YScNi2Al (Imm2), (101) surface, ending in half a plane of Al over Sc and, on the other side, ending in half a plane of Al over Y by r²SCAN => γ_avg 1.71 J/m^2, half the trace of the mean surface stress tensor (tensile positive) 1.6 N/m
RhNiSi₃Ge (P2/m) by optPBE-vdW (remark: doubtful: the average over energy may be far from the value at the Fermi level itself, and can even change the other way) => N(E) within ~0.4 eV of EF 0.274 states/eV per atom
MgZr₂N₃ (Pnma) by r²SCAN => bulk modulus 230 GPa
HfZn2Al3 (Cmmm) by r²SCAN => Hf 5d partial density of states at the Fermi level per eV per Hf atom 0.62, Zn 3d partial density of states at the Fermi level per eV per Zn atom 0.012, Al 3p partial density of states at the Fermi level per eV per Al atom 0.18
LaAgAs (P6̄m2) by HSE => N(E) within ~0.2 eV of EF 0.603 states/eV per atom, average band velocity magnitude at EF 4.069 10⁵ m/s
Y₃RhAg₂ (Cmmm) by r²SCAN => reflectance at 450 nm 37 %, reflectance at 550 nm 39 %, reflectance at 633 nm 52 %, reflectance at 650 nm 54 %
MgTe (P6₃/mmc) by r2SCAN+rVV10 => Mg–Te nearest-neighbor distance 2.96 Å
Sc₃Mn₂Ga₆ (Pnma) by r²SCAN => Drude plasma frequency 0.97 eV, rms electron group velocity at EF 1.21 ×10⁵ m/s, ρ·λ 68.8 ×10⁻¹⁶ Ω m², lowest free-carrier plasma energy 0.86 eV, largest principal plasma frequency 1.09 eV, resistivity scaling figure of merit ρλ for the best axis 57.1 ×10⁻¹⁶ Ω m²
HfTi2C4 (Immm) by GGA-PBEsol (remark: without LO-TO splitting) => highest Γ-point phonon frequency 783 cm⁻¹
Sr₂BiRuO₆ (P2₁/c) by r2SCAN with spin–orbit coupling => magnetocrystalline anisotropy energy per unit volume 0.20 MJ/m³, magnetic anisotropy energy (MAE) 0.17 meV per magnetic atom
Sc₄GaTe₃ (P2/c) by r²SCAN (remark: metallic, and in good metals electrons carry most of the heat) => ratio of bulk modulus to shear modulus 1.65, vl 4.68 km/s, vt 2.71 km/s, average sound velocity 3.01 km/s, Debye characteristic temperature 307 K, lower limit of lattice thermal conductivity 0.66 W/m-K
CuZn₂AlTe₄ (I4̄2m) by HSE => average volume per atom 28.3 Å^3/atom
Ti₄TaCu₅ (P4/mmm) by r²SCAN => average volume per atom 14.2 Å^3/atom
Bi₂Se₂Te (Pm) by DFT-LDA => bulk modulus 42 GPa
Ga₂AlP₃ (I4̄m2), (001) in-plane biaxial strain of +2% by r²SCAN => a 3.939 Å, c 16.05 Å, calculated density 3.459 g/cm^3, average nearest-neighbor distance 2.379 Å, minimum distance from Al to its nearest neighbors 2.378 Å, maximum first-shell bond length around aluminum 2.378 Å
melt-quenched amorphous As₅₀S₅₀ by r2SCAN+rVV10 (remark: a learned potential made the glass) => mass density (ρ) 3.374 g/cm^3, E-modulus 15.508 GPa, average CN 2.500, mean bond length ⟨d⟩ 2.325 Å, E_form -0.038 eV/atom